Simulation summary

| Compound | Symmetry | System | Functional | Remark | Result | expt. |
|---|---|---|---|---|---|---|
| ZnP2S6 | C2/c | Zn monovacancy (VZn) | HSE06 | - | (2+/0) CTL above the VBM 0.82 eV; (2+/0) CTL below the CBM 2.22 eV; (0/2−) CTL above the VBM 1.28 eV; (0/2−) CTL below the CBM 1.76 eV | - |
| FePaSi | Cmcm | - | r2SCAN | - | CIELAB lightness L* 78; color coordinate a* 0.00; CIE 1976 b* coordinate 0.00; chroma C* 0.00 | - |
| AuGeSb | P213 | - | PET-OMat-S (machine-learned potential) | - | min. optical phonon freq. at Γ (imag. as negative) 47.60 cm^-1 | - |
| MnAg2CO2F6 | P-1 | - | r2SCAN | - | theoretical density 3.86 g/cm^3; energy relative to competing phases 24 meV per atom; cohesion energy 4.14 eV per atom | - |
| Bi4IrBr2 | C2/m | - | r2SCAN+rVV10 | - | plasma frequency ωp 0.35 eV; vF,rms 1.73 ×10⁵ m/s; resistivity–mean free path product (ρλ) 744 ×10⁻¹⁶ Ω m²; min. plasma freq. 0.26 eV; maximum plasma frequency 0.45 eV; product of resistivity and electron mean free path along the most favourable axis 499 ×10⁻¹⁶ Ω m² | - |
| SnPt2Hf2Ge | Pm | - | r2SCAN | - | electron band mass 0.88 m_0 | - |
| Au3ScY2 | P4/mmm | - | r2SCAN | - | formation energy from the elements -0.9 eV per atom | - |
| PbRuO3 | P21/m | at 2 GPa | MACE-MPA-0+D3(BJ) (machine-learned potential) | doubtful: it relaxed to a cell whose proportions differ from the given one's by over 8% | volume 13 Å³/atom | - |
| amorphous Si68Ca25Zr7 oxynitride with 5% N | - | - | r2SCAN+rVV10 | a learned potential made the glass | harmonic lattice specific heat CV at 500 K 0.876 J/g·K; harmonic lattice specific heat CV at 600 K 0.926 J/g·K | - |
| LaNiO6Cl | P312 | - | HSE06 | not the ground state | calculated energy band gap 3.4 eV | - |
| GaZr4GeC2 | P-6m2 | - | r2SCAN | - | bulk modulus K 144 GPa | - |
| hafnium disulfide | Fd-3m | - | HSE06 | - | calculated energy band gap 1.4 eV | HfS2 (P-3m1): band gap 2.0 eV (indirect) |
| magnesium cyanamide | R-3m | - | G0W0 from r2SCAN | - | G₀W₀ conduction-band complexity factor 3; electron effective mass m* from single-shot GW along the axis of smallest mass 0.68 m_0; G₀W₀ conduction-band effective mass in the heavy-mass direction 0.85 m_0; assured Nv*K* for electrons from one-shot GW 1.4; assured m*_DOS,e (G₀W₀) 0.71 m_0 | - |
| gallium arsenide | - | Ga-site Ti (TiGa) | r2SCAN with HSE06 band edges | - | full width at half maximum of the emission band at room temperature for electron capture at charge +1 0.19 eV | - |
| RbPbInCl4 | I4mm | - | r2SCAN+rVV10 shifted to the HSE06 gap | - | static index of refraction (electronic only) 1.90; electronic contribution to the dielectric constant 3.60; refractive index n (λ = 589 nm) 1.99; long-wavelength refractive-index anisotropy 0.028; optical anisotropy Δn (589 nm) 0.014; νd 13 | - |
| FrCrF4 | P-62m | - | r2SCAN+U | - | Weiss temperature -76 K | - |